Calculated properties

Formula	Space group	Case	Method	Remark	Result
Ba3Sr4O7	Immm	V_{Ba} center, 4i, frac. coords. 0 0 0.15, growth conditions minimizing the defect's E_form	r2SCAN with HSE06 band edges	further charges may be stable	ΔE_f(q = 0) with the Fermi energy at the VBM 3.18 eV; ΔE_f(q = -1) with the Fermi energy at the VBM 3.27 eV; ΔE_f(q = -2) with the Fermi energy at the VBM 4.14 eV
Rb2TbScTe4	P2/m	Rb vacancy, site 1a at 0 0 0, in the growth that favours it most	r2SCAN+rVV10 with HSE06 band edges	further charges may be stable	ΔE_f(q = 0) with the Fermi energy at the VBM 0.72 eV; ΔE_f(q = -1) with the Fermi energy at the VBM 0.81 eV
La2TiO5	Pnma	Er on La's site, site 4c at 0.1 0.25 0.22, in the growth that favours it most	r2SCAN with HSE06 band edges	further charges may be stable	ΔE_f(q = 0) with the Fermi energy at the VBM 0.40 eV
GaAl3As4	P-43m	As vacancy, in the growth that favours it most	r2SCAN with HSE06 band edges	further charges may be stable	ΔE_f(q = +3) with the Fermi energy at the VBM 1.94 eV; ΔE_f(q = +2) with the Fermi energy at the VBM 2.26 eV; ΔE_f(q = +1) with the Fermi energy at the VBM 2.44 eV; ΔE_f(q = 0) with the Fermi energy at the VBM 3.57 eV; ΔE_f(q = -1) with the Fermi energy at the VBM 4.57 eV; ΔE_f(q = -2) with the Fermi energy at the VBM 6.60 eV
TlPt2Se3	P-3m1	F_{Se} center, at the chemical potential limit most favorable to the defect	r2SCAN with HSE06 band edges	-	ΔE_f(q = +1) with the Fermi energy at the VBM 1.26 eV; ΔE_f(q = 0) with the Fermi energy at the VBM 1.56 eV; ΔE_f(q = -1) with the Fermi energy at the VBM 2.29 eV
anorthite (CAS2)	P-1	Mg_{Al} center, 2i, frac. coords. 0.02 0.78 0.56, growth conditions minimizing the defect's E_form	r2SCAN with HSE06 band edges	further charges may be stable	ΔE_f(q = 0) with the Fermi energy at the VBM 1.94 eV; ΔE_f(q = -1) with the Fermi energy at the VBM 4.05 eV
SrCa5O6	C2/m	V_{Ca} center, 4g (0, 0.33, 0), in the defect's most favourable growth limit	r2SCAN with HSE06 band edges	-	ΔE_f(q = +2) with the Fermi energy at the VBM 3.69 eV; ΔE_f(q = +1) with the Fermi energy at the VBM 3.71 eV; ΔE_f(q = -1) with the Fermi energy at the VBM 4.12 eV; ΔE_f(q = -2) with the Fermi energy at the VBM 5.51 eV
Sr6Y2Ga4O15	C2	Eu_{Y} center, at the chemical potential limit most favorable to the defect	r2SCAN with HSE06 band edges	-	ΔE_f(q = +1) with the Fermi energy at the VBM -1.03 eV; ΔE_f(q = -1) with the Fermi energy at the VBM 4.17 eV; ΔE_f(q = -2) with the Fermi energy at the VBM 9.83 eV
SI2O6	C2/c	O vacancy, site 8f at 0.22 0.49 0.14, in equilibrium with the phases into which the crystal would decompose	r2SCAN+rVV10 with HSE06 band edges	-	ΔE_f(q = 0) with the Fermi energy at the VBM 0.66 eV; ΔE_f(q = -1) with the Fermi energy at the VBM 2.75 eV; ΔE_f(q = -2) with the Fermi energy at the VBM 5.32 eV
Li4SeO5	C2/c	Zn_{Li} center, 8f position, fractional coordinates 0.2, 0.34, 0.15, synthesis conditions most favouring the defect	r2SCAN with HSE06 band edges	further charges may be stable	ΔE_f(q = +1) with the Fermi energy at the VBM -1.14 eV; ΔE_f(q = 0) with the Fermi energy at the VBM 2.25 eV; ΔE_f(q = -1) with the Fermi energy at the VBM 5.56 eV
alpha-silicon nitride	-	K_{Si} center, growth environment most conducive to this defect, lattice site 6c (0.08, 0.51, 0)	r2SCAN with HSE06 band edges	further charges may be stable	ΔE_f(q = 0) with the Fermi energy at the VBM 7.65 eV; ΔE_f(q = -1) with the Fermi energy at the VBM 9.02 eV; ΔE_f(q = -2) with the Fermi energy at the VBM 12.15 eV; ΔE_f(q = -3) with the Fermi energy at the VBM 15.64 eV
W2MoTe2Se4	P-6m2	V_{Te} center, at the chemical potential limit most favorable to the defect	r2SCAN+rVV10 with HSE06 band edges	-	ΔE_f(q = 0) with the Fermi energy at the VBM 1.57 eV; ΔE_f(q = -1) with the Fermi energy at the VBM 2.82 eV; ΔE_f(q = -2) with the Fermi energy at the VBM 3.99 eV
MgSnN2	I-42d	Li on Mg's site, in equilibrium with the phases into which the crystal would decompose	r2SCAN with HSE06 band edges	-	ΔE_f(q = +2) with the Fermi energy at the VBM 2.17 eV; ΔE_f(q = 0) with the Fermi energy at the VBM 2.40 eV; ΔE_f(q = -1) with the Fermi energy at the VBM 3.22 eV
Ag2CdSiS4	Pmn21	Cd vacancy, in the growth that favours it most	r2SCAN with HSE06 band edges	further charges may be stable	ΔE_f(q = +2) with the Fermi energy at the VBM 1.83 eV; ΔE_f(q = 0) with the Fermi energy at the VBM 1.73 eV; ΔE_f(q = -1) with the Fermi energy at the VBM 1.83 eV; ΔE_f(q = -2) with the Fermi energy at the VBM 2.75 eV
Ba2OSe	Pmn2_1	Se_{i} center, at the chemical potential limit most favorable to the defect	r2SCAN+rVV10 with HSE06 band edges	further charges may be stable	ΔE_f(q = 0) with the Fermi energy at the VBM 1.28 eV; ΔE_f(q = -1) with the Fermi energy at the VBM 3.11 eV; ΔE_f(q = -2) with the Fermi energy at the VBM 4.87 eV
CsErCdTe3	Cmcm	Cd_{Cs} center, at the chemical potential limit most favorable to the defect	r2SCAN+rVV10 with HSE06 band edges	-	ΔE_f(q = +1) with the Fermi energy at the VBM 0.81 eV; ΔE_f(q = 0) with the Fermi energy at the VBM 1.42 eV; ΔE_f(q = -1) with the Fermi energy at the VBM 2.35 eV
MgZnSeS	R3m	Al_{Mg} center, at the chemical potential limit most favorable to the defect	r2SCAN with HSE06 band edges	-	ΔE_f(q = +1) with the Fermi energy at the VBM -1.80 eV; ΔE_f(q = 0) with the Fermi energy at the VBM 1.18 eV; ΔE_f(q = -1) with the Fermi energy at the VBM 4.82 eV
La2CuGaSe5	Cmc2_1	H_{i} center, at the chemical potential limit most favorable to the defect	r2SCAN+rVV10 with HSE06 band edges	-	ΔE_f(q = +1) with the Fermi energy at the VBM 0.66 eV; ΔE_f(q = -1) with the Fermi energy at the VBM 2.97 eV
antifluorite sodium sulfide	-	H_{i} center, at the chemical potential limit most favorable to the defect	r2SCAN with HSE06 band edges	-	ΔE_f(q = +1) with the Fermi energy at the VBM -0.29 eV; ΔE_f(q = 0) with the Fermi energy at the VBM 1.74 eV; ΔE_f(q = -1) with the Fermi energy at the VBM 4.43 eV
silicon-I	-	As_{Si} center, at the chemical potential limit most favorable to the defect	r2SCAN with HSE06 band edges	further charges may be stable	ΔE_f(q = +1) with the Fermi energy at the VBM -0.24 eV; ΔE_f(q = 0) with the Fermi energy at the VBM 0.88 eV
WMoO6	Amm2	Ta on Mo's site, in the growth that favours it most	r2SCAN with HSE06 band edges	-	ΔE_f(q = -1) with the Fermi energy at the VBM 2.89 eV
MgGa2SnAs4	I-42m	Al_{Mg} center, at the chemical potential limit most favorable to the defect	r2SCAN+rVV10 with HSE06 band edges	-	ΔE_f(q = +1) with the Fermi energy at the VBM -0.63 eV; ΔE_f(q = 0) with the Fermi energy at the VBM 0.53 eV
SrYF5	C2/c	Sr_{Y} center, at the chemical potential limit most favorable to the defect	r2SCAN with HSE06 band edges	further charges may be stable	ΔE_f(q = -1) with the Fermi energy at the VBM 3.75 eV
Cu2MgO4	I41/a	Mg vacancy, in equilibrium with the phases into which the crystal would decompose	r2SCAN with HSE06 band edges	-	ΔE_f(q = +2) with the Fermi energy at the VBM 2.50 eV; ΔE_f(q = -2) with the Fermi energy at the VBM 6.63 eV